Simulation summary

We ran r2SCAN+D3(BJ) on a sheet of ZrTeHI (space group R3m) (2 layers) and found that its height between the outermost atoms is 11.58 Å and its mean spacing of the layers is 7.551 Å. When a neutral Sn vacancy (site 2 of 2) in a sheet of SnBiSbTe4 (28-atom cell) is calculated with r2SCAN, the height between the outermost atoms is 11.05 Å, the mean outward shift of the defect site's first shell of neighbours is -0.090 Å and the largest shift of a host atom is 0.420 Å.